PtNi (space group Pmma), double counting: fixed, bands: r2scan, kelvin: 600; r2SCAN+DMFT at 600 K with a fixed double counting; magnetic ions' share of the states at the poorer edge of the gap by DMFT, taken as 0 if there is no gap or a wide band sets it: 0.00 %; electronic heat capacity coefficient by DMFT: 12.6 mJ/(mol K²); vs measured: Pt0.5Ni0.5 (alloy, disordered fcc, Fm-3m): Sommerfeld coefficient 12.81 mJ/(mol K²) (polycrystal, disordered, low-temperature specific heat)
NiCoTi4 (space group F-43m), double counting: fixed, bands: r2scan, kelvin: 600; r2SCAN+DMFT at 600 K with a fixed double counting; magnetic ions' share of the states at the poorer edge of the gap by DMFT, taken as 0 if there is no gap or a wide band sets it: 0.00 %; electronic heat capacity coefficient by DMFT: 23.4 mJ/(mol K²)
Ti4TbN6 (space group Cmcm); PBEsol+DMFT at 600 K with a fixed double counting (remark: 4f levels left out); magnetic ions' share of the states at the poorer edge of the gap by DMFT, taken as 0 if there is no gap or a wide band sets it: 0.00 %; electronic heat capacity coefficient by DMFT: 4.6 mJ/(mol K²)
AlNbHf2 (space group Cmcm); PBEsol+DMFT at 600 K with a fixed double counting; magnetic ions' share of the states at the poorer edge of the gap by DMFT, taken as 0 if there is no gap or a wide band sets it: 0.00 %; electronic heat capacity coefficient by DMFT: 7.04 mJ/(mol K²)
Ni3Sr4C5 (space group C2/m); PBEsol+DMFT at 600 K with a fixed double counting; magnetic ions' share of the states at the poorer edge of the gap by DMFT, taken as 0 if there is no gap or a wide band sets it: 0.00 %; electronic heat capacity coefficient by DMFT: 7.8 mJ/(mol K²)
Al6Mn6NbSi8 (space group I4/mmm), double counting: fixed, bands: pbesol, kelvin: 600; PBEsol+DMFT at 600 K with a fixed double counting; magnetic ions' share of the states at the poorer edge of the gap by DMFT, taken as 0 if there is no gap or a wide band sets it: 0.00 %; electronic heat capacity coefficient by DMFT: 4 mJ/(mol K²)
Ti3VMn2C (space group P4/mmm); PBEsol+DMFT at 600 K with a fixed double counting; magnetic ions' share of the states at the poorer edge of the gap by DMFT, taken as 0 if there is no gap or a wide band sets it: 0.00 %; electronic heat capacity coefficient by DMFT: 25.9 mJ/(mol K²)
GaCo4Ge3 (space group R3); r2SCAN+DMFT at 600 K with a fixed double counting; magnetic ions' share of the states at the poorer edge of the gap by DMFT, taken as 0 if there is no gap or a wide band sets it: 0.00 %; electronic heat capacity coefficient by DMFT: 28.0 mJ/(mol K²)
Ti5Fe3 (space group Immm), double counting: fixed, bands: pbesol, kelvin: 600; PBEsol+DMFT at 600 K with a fixed double counting; magnetic ions' share of the states at the poorer edge of the gap by DMFT, taken as 0 if there is no gap or a wide band sets it: 0.00 %; electronic heat capacity coefficient by DMFT: 16.88 mJ/(mol K²)
In2NbTi3N2 (space group P3m1), double counting: fixed, bands: pbesol, kelvin: 600; PBEsol+DMFT at 600 K with a fixed double counting; magnetic ions' share of the states at the poorer edge of the gap by DMFT, taken as 0 if there is no gap or a wide band sets it: 0.00 %; electronic heat capacity coefficient by DMFT: 13.12 mJ/(mol K²)
Zn2IrLi5 (space group R-3m), double counting: fixed, bands: pbesol, kelvin: 600; PBEsol+DMFT at 600 K with a fixed double counting; magnetic ions' share of the states at the poorer edge of the gap by DMFT, taken as 0 if there is no gap or a wide band sets it: 0.00 %; electronic heat capacity coefficient by DMFT: 7.60 mJ/(mol K²)
HgAu3V10Nb2 (space group Fmm2), double counting: fixed, bands: r2scan, kelvin: 600; r2SCAN+DMFT at 600 K with a fixed double counting; magnetic ions' share of the states at the poorer edge of the gap by DMFT, taken as 0 if there is no gap or a wide band sets it: 0.00 %; electronic heat capacity coefficient by DMFT: 112 mJ/(mol K²)
Ni2V4Y3 (space group Fddd), double counting: fixed, bands: pbesol, kelvin: 600; PBEsol+DMFT at 600 K with a fixed double counting; magnetic ions' share of the states at the poorer edge of the gap by DMFT, taken as 0 if there is no gap or a wide band sets it: 0.00 %; electronic heat capacity coefficient by DMFT: 40.5 mJ/(mol K²)
Ca3Fe4Sn13 (space group Pm-3n), double counting: fixed, bands: r2scan, kelvin: 600; r2SCAN+DMFT at 600 K with a fixed double counting; magnetic ions' share of the states at the poorer edge of the gap by DMFT, taken as 0 if there is no gap or a wide band sets it: 0.00 %; electronic heat capacity coefficient by DMFT: 108 mJ/(mol K²)
Ga7Ni2Y3 (space group Cmmm); r2SCAN+DMFT at 600 K with a fixed double counting; magnetic ions' share of the states at the poorer edge of the gap by DMFT, taken as 0 if there is no gap or a wide band sets it: 0.00 %; electronic heat capacity coefficient by DMFT: 13 mJ/(mol K²)
Fe2MnTi3N (space group Fd-3m), double counting: fixed, bands: pbesol, kelvin: 600; PBEsol+DMFT at 600 K with a fixed double counting; magnetic ions' share of the states at the poorer edge of the gap by DMFT, taken as 0 if there is no gap or a wide band sets it: 0.00 %; electronic heat capacity coefficient by DMFT: 50.4 mJ/(mol K²)
Rh4NiY2B4 (space group Fmmm); PBEsol+DMFT at 600 K with a fixed double counting; magnetic ions' share of the states at the poorer edge of the gap by DMFT, taken as 0 if there is no gap or a wide band sets it: 0.00 %; electronic heat capacity coefficient by DMFT: 11 mJ/(mol K²)
FeThSi (space group P4/nmm), double counting: fixed, bands: pbesol, kelvin: 600; PBEsol+DMFT at 600 K with a fixed double counting; magnetic ions' share of the states at the poorer edge of the gap by DMFT, taken as 0 if there is no gap or a wide band sets it: 0.00 %; electronic heat capacity coefficient by DMFT: 8.7 mJ/(mol K²)
CoNi5S8 (space group F-43m); PBEsol+DMFT at 600 K with a fixed double counting; magnetic ions' share of the states at the poorer edge of the gap by DMFT, taken as 0 if there is no gap or a wide band sets it: 0.00 %; electronic heat capacity coefficient by DMFT: 24.1 mJ/(mol K²)
CdNi (space group Fd-3m); PBEsol+DMFT at 600 K with a fixed double counting; magnetic ions' share of the states at the poorer edge of the gap by DMFT, taken as 0 if there is no gap or a wide band sets it: 0.00 %; electronic heat capacity coefficient by DMFT: 6.66 mJ/(mol K²)
V4Mo3Al (space group R3m), double counting: fixed, bands: r2scan, kelvin: 600; r2SCAN+DMFT at 600 K with a fixed double counting; magnetic ions' share of the states at the poorer edge of the gap by DMFT, taken as 0 if there is no gap or a wide band sets it: 0.00 %; electronic heat capacity coefficient by DMFT: 19.2 mJ/(mol K²)
TiNiP (space group Pnma); r2SCAN+DMFT at 600 K with a fixed double counting; magnetic ions' share of the states at the poorer edge of the gap by DMFT, taken as 0 if there is no gap or a wide band sets it: 0.00 %; electronic heat capacity coefficient by DMFT: 4.83 mJ/(mol K²)
Al8Co2Fe2Hf (space group C2/m), double counting: fixed, bands: r2scan, kelvin: 600; r2SCAN+DMFT at 600 K with a fixed double counting; magnetic ions' share of the states at the poorer edge of the gap by DMFT, taken as 0 if there is no gap or a wide band sets it: 0.00 %; electronic heat capacity coefficient by DMFT: 78 mJ/(mol K²)
Ti2AlN (space group P63/mmc); PBEsol+DMFT at 600 K with a fixed double counting; magnetic ions' share of the states at the poorer edge of the gap by DMFT, taken as 0 if there is no gap or a wide band sets it: 0.00 %; electronic heat capacity coefficient by DMFT: 5.16 mJ/(mol K²); vs measured: Sommerfeld coefficient 5.92 mJ/(mol K²) (MAX phase, low-temperature heat capacity)